{"compound": "Ti3VC4", "space_group": "Cmmm", "method": "DFT-r2SCAN", "transport spin polarisation Pt (negative for minority spin) [%]": 0.00, "smallest principal plasma frequency [eV]": 4.52, "largest plasma energy ħω_p along any direction [eV]": 4.94, "resistivity × mean free path (ρλ) [10⁻¹⁶ Ω m²]": 12.3, "resistivity times electron mean free path along the axis where the product is smallest [10⁻¹⁶ Ω m²]": 11.5, "highest ρλ among the transport axes [10⁻¹⁶ Ω m²]": 12.8}